First-principles data

[DFT (PBEsol)] Ga2Y6O [Fm-3m]: cell volume V = 823.3 Å³, number of formula units Z = 4
[r2SCAN meta-GGA] Sr2Y2LiAgSe6 [Amm2]: unit cell volume = 611.0 Å³, number of formula units Z = 2, volume per atom = 25.46 Å³
[DFT (PBEsol)] Na2SnH6 [Fm-3m]: volume of the conventional unit cell (36 atoms) = 424.4 Å³
[r2SCAN+rVV10] Mn4C [Pm-3m]: unit cell volume = 60.43 Å³, number of formula units Z = 1